Calculated properties

Crystal; Space group; Case; Method; Result
HfZr2TiO8; No. 21; +3% equibiaxial strain in (010); G0W0+BSE; "Eb (lowest direct exciton) 0.554 eV; refractive index at λ = 589 nm from the Bethe–Salpeter equation 2.202"
RbCeMnO4; No. 74; -; r2SCAN+U; magnetisation μ0M 0.42 T
Tl3P11; Cm; -; r2SCAN+rVV10; "energy above the ground-state hull 81 meV/atom; cohesion energy 3.26 eV atom⁻¹; crystallographic density Dx 4.72 g cm⁻³; formation energy with SOC 0.050 eV atom⁻¹"
CsTa9W4GaBi4; P2/m; -; r2SCAN meta-GGA; ΔEf -0.07 eV atom⁻¹
La3BCCl3; No. 11; (100)-oriented surface, terminated by Cl over Cl and La; r2SCAN meta-GGA; half the trace of the surface stress tensor (tensile positive) 0.3 N/m
Ca5Ge2P6; No. 55; absolute temperature 600 K; r2SCAN meta-GGA; "κL ∥ a (within one 100 nm grain) 1.4 W/(m·K); grain-interior phonon thermal conductivity parallel to b at 100 nm grain size 0.96 W/(m·K); κL ∥ c (within one 100 nm grain) 2.4 W/(m·K)"
BP4S3Br3; No. 11; -; r2SCAN+rVV10; average electron effective mass 2.70 m_0
MoOF3; P21/c; -; HSEsol; V/N 14.5 Å³/atom